Computed values

r2SCAN+rVV10 run on monoclinic Sn4InBiK12O18 (No. 8) finished: volume of the unit cell = 1254 Å³, number of atoms in the cell = 72, volume per atom = 17.41 Å³
PET-OMat-S (machine-learned potential) run on CuAu-ordered CuInS2 (P-4m2) finished: volume of the unit cell (4 atoms) = 86.92 Å³, volume per atom = 21.73 Å³
r²SCAN run on monoclinic Zn2Mg2Se3S (No. 5) finished: volume of the unit cell = 377.5 Å³, number of atoms in the cell = 16
r2SCAN+U run on rhombohedral RuNiLa2O6 (No. 148) finished: volume of the unit cell (hexagonal axes, Z = 3) = 366.6 Å³